We ran r²SCAN on V5Zn2Ga2 in C2/m and found that its (ρλ)_max (worst transport axis) is 48.9 ×10⁻¹⁶ Ω m².
When amorphous Hf61Nb39 oxide is calculated with r2SCAN+rVV10 (remark: a learned potential made the glass; this method failed its lab check; its conductivities tend to be low), the thermal conductivity at 300 K from Allen-Feldman theory is 0.768 W/(m·K) and the thermal diffusivity D at T = 300 K is 0.323 mm²/s.
When K3NaOsO6 in R-3c, #167 is calculated with HSE06, the theoretical minimum direct band gap is 2.65 eV, the theoretical Eg (with SOC) is 2.53 eV and the theoretical spin-orbit-corrected direct band-gap energy is 2.56 eV.
When GdFe2Si2 in I4/mmm, #139 (on the lattice of LaFe2Si2) is calculated with PBEsol, the mean distance to the closest neighbouring atom is 2.451 Å and the avg. NN distance at the Gd site (18 neighbors) is 3.196 Å.
When GaAl4P5 in I-4m2 is calculated with MACE-MPA-0 (machine-learned potential) (remark: without LO-TO splitting), the highest Γ-point phonon frequency is 456 cm^-1.
When Y6Bi2Sb3Te in C2/m, #12 is calculated with r2SCAN+rVV10, the Fermi-level DOS projected onto Te 5p orbitals (per eV per Te atom) is 0.044.
We ran r2SCAN with HSE06 band edges on interstitial O in HfSiO4 in I41/amd (remark: further charges may be stable) and found that its zero-phonon line energy E_ZPL for capture of an electron by the defect with charge -1 is 4.10 eV, its reorganisation energy λ for electron capture by a centre of charge -1 is 2.37 eV, its ⟨ħω⟩ (e⁻ capture, initial q = -1) is 70 meV, its classical energy barrier to non-radiative electron capture by the defect in charge state -1 is 0.32 eV, its Eem (radiative e⁻ capture, initial charge -1) is 1.73 eV and its luminescence band width at 300 K for capture of an electron by the defect with charge -1 is 1.03 eV.
We ran HSE06 on K2PaSb2Se6 in C2/m and found that its theoretical minimum direct band gap is 2.10 eV.
We ran r²SCAN on SrInSn4 in F-43m, #216 and found that its formation energy from the elements is -0.17 eV/atom.
We ran r²SCAN on Bi2Pd(SeO3)4 in P21/c, #14 and found that its G-modulus is 21.6 GPa, its modulus of elasticity is 55.2 GPa, its Poisson's ratio ν is 0.28, its theoretical density is 5.71 g/cm^3, its K is 38.3 GPa and its universal anisotropy index A^U is 1.6.
We ran r²SCAN on AcB6 in Pm-3m and found that its net magnetization is 0.00 μB per atom.
We ran HSE06+SOC on electrons in Y3In3TiS8 in R-3m and found that its maximum power factor per unit relaxation time (PF/τ) for Seebeck magnitudes ≥ 100 μV/K at 300 K is 3.3 ×10¹⁰ W/(m K² s) and its maximum power factor per unit relaxation time (PF/τ) for Seebeck magnitudes ≥ 100 μV/K at 600 K is 11 ×10¹⁰ W/(m K² s).
When BiVSe2 in C2, #5 is calculated with r²SCAN, the ωp is 3.79 eV, the root-mean-square Fermi velocity is 9.70 ×10⁵ m/s, the figure of merit ρ0λ is 34.1 ×10⁻¹⁶ Ω m², the lowest Drude plasma frequency is 0.57 eV, the largest principal plasma frequency is 4.83 eV and the ρλ product along the best axis is 22.2 ×10⁻¹⁶ Ω m².
When Ni15ZnSn4 in P4/mmm, #123 is calculated with r²SCAN, the main component Vzz of the EFG tensor at Zn is 0.99 ×10²¹ V/m², the η of the EFG at Zn is 0.00, the size of the Zn NMR quadrupolar coupling CQ is 2.92 MHz and the highest ν_NQR(Zn) is 0.875 MHz.
When Gd(NO3)(OH)2 in P21, #4 is calculated with PBE0 (remark: in its own antiferromagnetic order), the net magnetization is 0.00 μB per atom.
When Sr3Cu9Si2 in Immm, #71 is calculated with r²SCAN, the electronic DOS at the Fermi energy is 0.35 per eV per atom.
When N on S's site in Cu2S in P43212 is calculated with r2SCAN with HSE06 band edges, the number of unpaired spins in charge state 0 is 1 and the number of unpaired spins in charge state -1 is 0.00.
When BaCa2MoN4 in Pbca, #61 is calculated with r²SCAN, the B/G ratio is 1.87, the longitudinal elastic wave velocity (vl) is 5.34 km s⁻¹, the transverse wave speed cT is 2.99 km s⁻¹, the average speed of sound is 3.32 km s⁻¹, the TD is 382 K and the κL,min is 0.94 W/(m·K).
When IrPt3Cu4As in Amm2, #38 is calculated with r²SCAN, the formation energy from the elements is -0.07 eV/atom.
We ran r²SCAN on ScGa6Al2 in P21/c and found that its electronic DOS at the Fermi energy is 0.31 per eV per atom.
When a cubic Co2MnSi (110)/orthorhombic Sb2S3 (100) stack is calculated with r2SCAN+rVV10, the minimum interfacial distance is 2.22 Å and the interface dipole Δ is 0.259 eV.
We ran revTPSS on Nb2V2Pt in Pm, #6 (Pm order with 55% unlike pairs) and found that its electronic DOS in a window of about ±0.4 eV centered on the Fermi energy is 1.144 states/eV per atom.
When Y2AgAu3Zn4 in P-4m2 is calculated with r²SCAN, the cell volume per atom is 19.2 Å³/atom.
When InSb3Te6 in P21/m, #11 is calculated with r2SCAN+rVV10, the main component Vzz of the EFG tensor at In is 5.06 ×10²¹ V/m², the η of the EFG at In is 0.17, the size of the In NMR quadrupolar coupling CQ is 94.4 MHz and the highest ν_NQR(In) is 15.7 MHz.